Calculated properties

crystal; symmetry; theory; volume [Å^3/atom]
PbB2GeO6; No. 148; HSE06; 11
ordered PtGe0.5Si0.5; No. 26; r²SCAN; 16
GeNbO4; Pc; r²SCAN; 12
TiVN; No. 14; r²SCAN; 11
KPt2Zn4; P4/mmm; r²SCAN; 21
Au3Sn2In; No. 187; GGA-PBEsol; 22
HfTiSbSe6; No. 12; r²SCAN+rVV10; 25
Rh3Ni5; Cmmm; MACE-MPA-0 (machine-learned potential); 12